First-principles data

## monoclinic rubidium sodium thallium fluoride RbNaTlF3 (P2_1/m)
r²SCAN shifted to the HSE06 gap results
direct-transition absorption onset at α = 1 × 10⁴ cm⁻¹: 3.86 eV
calculated absorption onset relative to the band gap: 0.02 eV
direct-transition absorption onset at α = 10 × 10⁴ cm⁻¹: 3.88 eV
direct contribution to the absorption coefficient at 589 nm: 0.00 per μm
ideal PCE at 0.5 μm absorber thickness (direct transitions only): 0.1 %

## trigonal cesium potassium bismuth chloride Cs2KBi2Cl9 (P321)
r²SCAN+rVV10 shifted to the HSE06 gap results
direct-transition absorption onset at α = 1 × 10⁴ cm⁻¹: 4.12 eV
calculated absorption onset relative to the band gap: 0.02 eV
direct-transition absorption onset at α = 10 × 10⁴ cm⁻¹: 4.35 eV
direct contribution to the absorption coefficient at 589 nm: 0.00 per μm
ideal PCE at 0.5 μm absorber thickness (direct transitions only): 0.0 %

## BaPO3F (P21/c)
r²SCAN shifted to the HSE06 gap results
direct-transition absorption onset at α = 1 × 10⁴ cm⁻¹: 8.12 eV
calculated absorption onset relative to the band gap: 0.80 eV
direct-transition absorption onset at α = 10 × 10⁴ cm⁻¹: 8.77 eV
direct contribution to the absorption coefficient at 589 nm: 0.00 per μm
ideal PCE at 0.5 μm absorber thickness (direct transitions only): 0.0 %

## monoclinic manganese zirconium tantalum oxide MnZr2TaO8 (C2/m)
r²SCAN+U shifted to the HSE06 gap results
direct-transition absorption onset at α = 1 × 10⁴ cm⁻¹: 3.03 eV
calculated absorption onset relative to the band gap: 0.35 eV
direct contribution to the absorption coefficient at 589 nm: 0.00 per μm
ideal PCE at 0.5 μm absorber thickness (direct transitions only): 3.6 %

## monoclinic cesium lithium nickel fluoride Cs2Li2NiF6 (C2/m)
r²SCAN+U shifted to the HSE06 gap results
direct-transition absorption onset at α = 1 × 10⁴ cm⁻¹: 7.03 eV
calculated absorption onset relative to the band gap: 1.14 eV
direct-transition absorption onset at α = 10 × 10⁴ cm⁻¹: 8.15 eV
direct contribution to the absorption coefficient at 589 nm: 0.00 per μm
ideal PCE at 0.5 μm absorber thickness (direct transitions only): 0.0 %

## monoclinic radium cobalt fluoride RaCoF6 (C2/m)
r²SCAN+U shifted to the HSE06 gap results
direct-transition absorption onset at α = 1 × 10⁴ cm⁻¹: 4.20 eV
calculated absorption onset relative to the band gap: 0.39 eV
direct-transition absorption onset at α = 10 × 10⁴ cm⁻¹: 4.80 eV
direct contribution to the absorption coefficient at 589 nm: 0.00 per μm
ideal PCE at 0.5 μm absorber thickness (direct transitions only): 0.0 %

## orthorhombic sodium thallium calcium bromide NaTlCaBr4 (Imma)
r²SCAN+rVV10 shifted to the HSE06 gap results
direct-transition absorption onset at α = 1 × 10⁴ cm⁻¹: 4.81 eV
calculated absorption onset relative to the band gap: 0.18 eV
direct-transition absorption onset at α = 10 × 10⁴ cm⁻¹: 4.96 eV
direct contribution to the absorption coefficient at 589 nm: 0.00 per μm
ideal PCE at 0.5 μm absorber thickness (direct transitions only): 0.0 %

## monoclinic C5H8AgBrN2 (C2/m)
r²SCAN+rVV10 shifted to the HSE06 gap results
direct-transition absorption onset at α = 1 × 10⁴ cm⁻¹: 3.85 eV
calculated absorption onset relative to the band gap: 0.23 eV
direct-transition absorption onset at α = 10 × 10⁴ cm⁻¹: 3.92 eV
direct contribution to the absorption coefficient at 589 nm: 0.00 per μm
ideal PCE at 0.5 μm absorber thickness (direct transitions only): 0.1 %

## monoclinic LiSiS2 (P2/m)
r²SCAN shifted to the HSE06 gap results
direct-transition absorption onset at α = 1 × 10⁴ cm⁻¹: 3.25 eV
calculated absorption onset relative to the band gap: 0.34 eV
direct-transition absorption onset at α = 10 × 10⁴ cm⁻¹: 4.51 eV
direct contribution to the absorption coefficient at 589 nm: 0.00 per μm
ideal PCE at 0.5 μm absorber thickness (direct transitions only): 2.3 %

## monoclinic BaPuO8Te2 (C2/m)
r²SCAN+rVV10 shifted to the HSE06 gap results
direct-transition absorption onset at α = 1 × 10⁴ cm⁻¹: 2.92 eV
calculated absorption onset relative to the band gap: 0.09 eV
direct-transition absorption onset at α = 10 × 10⁴ cm⁻¹: 3.85 eV
direct contribution to the absorption coefficient at 589 nm: 0.00 per μm
ideal PCE at 0.5 μm absorber thickness (direct transitions only): 4.5 %

## MnTiWO6 (P-31c)
r²SCAN+U shifted to the HSE06 gap results
direct-transition absorption onset at α = 1 × 10⁴ cm⁻¹: 3.37 eV
calculated absorption onset relative to the band gap: 0.07 eV
direct-transition absorption onset at α = 10 × 10⁴ cm⁻¹: 3.48 eV
direct contribution to the absorption coefficient at 589 nm: 0.00 per μm
ideal PCE at 0.5 μm absorber thickness (direct transitions only): 1.9 %

## tetragonal barium lead sulfide Ba4PbS5 (I4)
r²SCAN shifted to the HSE06 gap + spin-orbit coupling results
direct-transition absorption onset at α = 1 × 10⁴ cm⁻¹: 3.12 eV
calculated absorption onset relative to the band gap: 0.10 eV
direct-transition absorption onset at α = 10 × 10⁴ cm⁻¹: 3.12 eV
direct contribution to the absorption coefficient at 589 nm: 0.00 per μm
ideal PCE at 0.5 μm absorber thickness (direct transitions only): 3.2 %